DFT results

Ga2 Ir1 Li1 (space group Fm-3m, no. 225) by DFT-LDA => unit-cell volume (Z = 4) 212.5 Å³
ZnB4O7 (space group Cmcm) by DFT (r2SCAN) => unit-cell volume (48 atoms) 361.9 Å³, volume per atom 7.540 Å³
ScInN2 (space group C2/m) by DFT (r2SCAN) => conventional cell volume 290.5 Å³, number of formula units Z 6
SrCdSbH (space group P3m1) by DFT-LDA => volume of the conventional unit cell 88.10 Å³, number of formula units Z 1